Computed values

Formula	Symmetry	Theory	Magnetic moment [Bohr magnetons per atom]
Sc2Bi	I4/mmm	r²SCAN	0.55